Computed values

| Compound | Symmetry | Case | Method | Remark | Result |
|---|---|---|---|---|---|
| orthorhombic CaCl2 | Pnnm | - | r2SCAN+rVV10 | - | bulk modulus B0 28 GPa |
| tin(100) [I41/amd]/copper tantalum selenide (110) [P-43m] interface | - | - | r2SCAN+rVV10 with HSE06 band edges | this method failed a lab check: a barrier's change between two metals on one substrate | n-type SBH 1.45 eV; p-type SBH 0.94 eV |
| As4CdSn2Zn | No. 82 | - | WC | - | computed band gap 0.00 eV |
| B4Mo3Pt | No. 47 | - | rSCAN | - | electronic DOS in a window of about ±0.2 eV centered on the Fermi energy 0.463 states/eV per atom |
| H4NdPd3 | No. 139 | - | r2SCAN+rVV10 | - | cell volume per atom 11.2 Å³ per atom |
| GaInSe2Te2Zn | No. 1 | holes | HSE06 + spin-orbit coupling | - | max. power factor/τ (Seebeck magnitude ≥ 100 μV/K, T = 300 K) 6.0 ×10¹⁰ W/(m K² s) |
| LiCo2P2 | I4/mmm | - | SevenNet-l3i5 (machine-learned potential) | - | lowest optical-branch frequency at the BZ center (negative for an imaginary mode) 209.5 cm-1 |
| Ag2SnTe3 | No. 36 | - | HSE06 + spin-orbit coupling | - | undoped c-axis Seebeck coefficient at 300 K -430 μV/K; undoped c-axis Seebeck coefficient at 600 K -225 μV/K; undoped c-axis Seebeck coefficient at 900 K -100 μV/K |
| HfIr7 | No. 225 | - | DFT-r2SCAN | - | reflection dip wavelength λ_dip 410 nm; R_min at the reflectivity dip 57 % |
| CoNiGe2 | Pmc21 | - | DFT-r2SCAN | - | EFG Vzz (Co) -1.07 ×10²¹ V/m²; electric field gradient asymmetry η at the cobalt nucleus 0.18; absolute value of eQV_zz/h at the cobalt nucleus 10.8 MHz; position of the highest-frequency peak in the cobalt NQR spectrum 2.31 MHz; EFG Vzz (Ni) 1.61 ×10²¹ V/m²; electric field gradient asymmetry η at the nickel nucleus 0.45 |
| amorphous La2Si2O7 | - | holes trapped by the film itself | DFT-HSE06 | this method failed its lab check; a learned potential made the glass | standard deviation of the (+2/+1) charge transition level above the VBM across sites 0.44 eV; standard deviation of the (+1/0) charge transition level above the VBM across sites 0.19 eV; standard deviation of the (+2/0) charge transition level above the VBM across sites 0.20 eV |
| americium(III) chloride | No. 176 | - | DFT-r2SCAN | - | net magnetic moment μ 1.50 μB per atom |
| Cs2F6LiV | No. 12 | - | DFT-HSE06 | - | computed band gap 3.62 eV |
| Ca2O8Ti3 | No. 12 | substitutional Al impurity at the Ti site (AlTi), 2a site at (0, 0, 0) | r2SCAN with HSE06 band edges | further charges may be stable | ZPL (e⁻ capture at q = 0) 3.41 eV; Franck–Condon shift for electron capture at charge 0 1.43 eV; average vibrational quantum for electron capture by a centre of charge 0 65 meV; Huang–Rhys factor S (lower bound, electron capture, q = 0) 21.9; classical electron capture barrier ΔEb (initial charge 0) 0.69 eV; peak emission energy Eem for electron capture at charge 0 (if radiative) 1.98 eV |
| ZnAl2Te3Se | P1 | holes | HSE06 + spin-orbit coupling | - | absolute Seebeck coefficient S(T = 600 K) at doping level N = 1e+18 cm⁻³ 588 μV/K; absolute Seebeck coefficient S(T = 600 K) at doping level N = 1e+19 cm⁻³ 393 μV/K; absolute Seebeck coefficient S(T = 600 K) at doping level N = 1e+20 cm⁻³ 222 μV/K; absolute Seebeck coefficient S(T = 600 K) at doping level N = 1e+21 cm⁻³ 105 μV/K |
| TlSrBr2Cl | Cmcm | - | r2SCAN + spin-orbit coupling | - | valence-band spin-splitting energy 0.00 meV; linear spin-splitting coefficient for holes 0.00 eV Å; conduction band spin-splitting energy 0.00 meV; linear spin-splitting coefficient of the conduction band 0.00 eV Å |